Computed values

Task: estimate the r2SCAN + SOC result for CrO2Cl2 in No. 4.
Answer: spin splitting ΔEVB 4 meV, α (VB spin splitting) 0.08 eV Å and spin splitting ΔCB 0.00 meV

Q: What does r²SCAN give for filled skutterudite Co4SnSb12?
A: The plasma energy ħω_p is 2.88 eV, the √⟨v_F²⟩ is 4.36 ×10⁵ m/s and the ρ0λ product is 28.2 ×10⁻¹⁶ Ω m².

Q: What does r²SCAN give for ZnAlSn in No. 129?
A: The colour parameter L* is 94, the a* is 0.00, the CIELAB b* is 0.00 and the CIE 1976 a,b chroma is 0.00.

Task: estimate the r²SCAN result for La2ZnScS5 in Cmc21.
Answer: bulk modulus B0 78 GPa

Q: What does r²SCAN give for Sc4MgRhCu2 in R-3m?
A: The 11 component of the elastic stiffness tensor in Voigt notation is 135 GPa, the 12 component of the elastic stiffness tensor in Voigt notation is 72.9 GPa, the 13 component of the elastic stiffness tensor in Voigt notation is 53.5 GPa, the 33 component of the elastic stiffness tensor in Voigt notation is 152 GPa, the 44 component of the elastic stiffness tensor in Voigt notation is 27.9 GPa and the 14 component of the elastic stiffness tensor in Voigt notation is -4.7 GPa.

Task: estimate the r2SCAN+rVV10 result for PbSnS3 in No. 62.
Answer: mh* along a 0.44 m_e, effective hole mass parallel to b 0.63 m_e and mh* (∥ c) 2.2 m_e

Q: What does r2SCAN+rVV10 shifted to the HSE06 gap give for BaYAgSe3 in P21/m?
A: The theoretical absorption threshold measured from the band-gap energy is 0.62 eV, the photon energy at which the direct absorption coefficient reaches 10 μm⁻¹ is 3.37 eV, the coefficient of direct absorption for 589 nm light is 0.16 per μm and the theoretical maximum power conversion efficiency of a 0.5 μm thick solar cell from direct absorption is 12.3 %.

Task: estimate the r2SCAN+SOC result for V_Ag (q = 0) in Mg2YAg in No. 216 (supercell size: 32 atoms).
Answer: density of electronic states g(E) within roughly 0.4 eV on either side of the Fermi level 0.547 states/eV per atom

Q: What does r²SCAN give for NaZnGaF6 in No. 163?
A: The Zn 3d orbital occupancy per atom is 10, the band center ε_3d − E_VBM of occupied Zn states is -2.46 eV, the Ga 4s orbital occupancy per atom is 0.4, the band center ε_4s − E_VBM of occupied Ga states is -5.36 eV, the Ga 4p orbital occupancy per atom is 0.5 and the band center ε_4p − E_VBM of occupied Ga states is -3.51 eV.

Q: What does r²SCAN give for CaRh4B in No. 191?
A: The D(EF) is 0.92 per eV per atom.

Task: estimate the r²SCAN result for MgNi2P in No. 63.
Answer: 400–700 nm absorption cross section per volume of a sphere in water in the small-particle limit 20 μm²/μm³ and 700–1350 nm absorption cross section per volume of a sphere in water in the small-particle limit 6.9 μm²/μm³

Q: What does r2SCAN+rVV10 give for the 121Sb Mössbauer parameters of SbSeBr (antimony selenobromide) in No. 62?
A: The δ(Sb) relative to InSb is -6.87 mm/s, the electric quadrupole interaction parameter eQV_zz for antimony is 8.10 mm/s, the principal EFG component Vzz at the Sb site is -18.5 ×10²¹ V/m² and the asymmetry parameter η of the Sb EFG tensor is 0.17.

Task: estimate the r2SCAN + SOC result for OsSbTe in P21/c (remark: The undoped crystal's own electrons and holes change the coefficient by 10 μV/K or more up to 10¹⁹ per cm³ at 900 K, and the second set's often at heavier doping and lower temperature too. Those values hang on the gap, and on giving electrons and holes the same relaxation time. r2SCAN usually makes a gap too narrow. HSE06 gives these bands a gap of 1.34 eV).
Answer: Seebeck coefficient α (undoped, direction of maximum σ, T = 600 K) -8 uV/K, Seebeck coefficient α (undoped, direction of maximum σ, T = 900 K) -50 uV/K, intrinsic S at T = 600 K along the principal axis with the second-largest σ 231 uV/K, intrinsic S at T = 900 K along the principal axis with the second-largest σ 176 uV/K, thermopower S at 600 K (undoped, direction of third-highest electrical conductivity) 3 uV/K and thermopower S at 900 K (undoped, direction of third-highest electrical conductivity) 42 uV/K

Task: estimate the PBEsol result for CaMg2Se2S in No. 44.
Answer: polycrystalline longitudinal elastic wave velocity vl 5.571 km/s, polycrystalline transverse sound velocity 3.244 km/s and ΘD (elastic) 388.0 K

Q: What does r²SCAN give for Rb3YbV2O8 in No. 164?
A: The mean atoms-in-molecules (AIM) charge on Rb is 0.87 e, the mean atoms-in-molecules (AIM) charge on Yb is 2.22 e, the mean atoms-in-molecules (AIM) charge on V is 2.23 e and the mean atoms-in-molecules (AIM) charge on O is -1.16 e.

Task: estimate the r2SCAN+U result for CeAl2PuO6 in C2.
Answer: DOS effective mass md* of the conduction band 6.1 m_e, effective density of states in the conduction band at 300 K 3.8e+20 per cm³, energy difference from the first conduction band to the next with the same spin 0.02 eV, opposite-spin CB edge relative to the overall CB minimum 1.28 eV, hole effective mass 4.0 m_e and valence band DOS mass 2.8 m_e

Task: estimate the MS0 result for Hf2ZrSiO8 in No. 82.
Answer: alloy formation enthalpy from the I-42m parent compounds Zr3SiO8 and Hf3SiO8 1.148 meV/atom

Task: estimate the r2SCAN with HSE06 band edges result for N_O in δ-strontium metasilicate (atomic position 2i: 0.44, 0.69, 0.86).
Answer: E_CBM - E(+/0) 5.86 eV, E(0/-) - E_VBM 2.50 eV and E_CBM - E(0/-) 3.69 eV

Task: estimate the r²SCAN result for the LiLa2NbO6(11-3) surface in No. 14.
Answer: surface formation energy 1.0 J/m2

When BiNiO3 (perovskite, P-1) is measured, the Curie temperature is 290 K.
Q: What does r²SCAN give for BiNiO3 (bismuth nickelate) in No. 146?
A: The TC is 207 K, the magnetic ordering temperature in the mean-field approximation is 360 K and the magnon energy bandwidth is 658 meV.

Q: What does r²SCAN give for the monoclinic zinc tungstate(011) surface (terminated by O over Zn, from the bulk band edges)?
A: The E_vac − E_CBM is 3.7 eV.

Task: estimate the r2SCAN+rVV10 result for BaGdAgSeS2 in No. 63.
Answer: mean Ag Bader volume 19.3 Å^3, mean Ba Bader volume 26.7 Å^3, mean Gd Bader volume 16.8 Å^3, mean Se Bader volume 29.4 Å^3 and mean S Bader volume 30.5 Å^3

Q: What does r²SCAN give for Cu3TaTeSe3 in R3m (at 600 K)?
A: The a-axis lattice thermal conductivity of a single 100 nm grain is 1.3 W m-1 K-1, the phonon thermal conductivity in the b direction inside one 100 nm grain is 1.3 W m-1 K-1 and the intragranular κ_lat along the c axis (grain size 100 nm) is 1.4 W m-1 K-1.

Q: What does r²SCAN give for Sr2NiCuAl4 in Amm2?
A: The absolute value of the nuclear quadrupole coupling constant of copper is 10.3 MHz and the highest Cu NQR frequency is 5.71 MHz.